DFT results

crystal	space group	theory	volume [Å³ per atom]
CaLaBi	I4/mmm	DFT (r2SCAN)	33.7
ZrTaC2	P4/mmm	DFT-PBEsol	11.7